First-principles data

tetragonal RhHf2Ge2 in P4/mbm, tetragonal by r2SCAN meta-GGA -> interband ε2 (3 eV) 18, interband ε2 (5 eV) 11
orthorhombic Ni3Ti2 in Cmcm, orthorhombic by r2SCAN meta-GGA -> elastic constant (C11) 298 GPa, elastic constant (C12) 135 GPa, elastic constant (C13) 104 GPa, elastic constant (C22) 267 GPa, elastic constant (C23) 153 GPa, elastic constant (C33) 278 GPa
trigonal TaZrHf3S10 in P3m1, trigonal, substitutional vanadium on the Hf site (site 2 of 3), on 1 of 9 sublattice sites by PBEsol+DMFT -> largest lasting moment of a d shell in the paramagnet 1.913 μB, largest instantaneous moment of a d shell 2.310 μB
iseite (Mo3Mn2O8) by r2SCAN+U -> calculated band gap 1.98 eV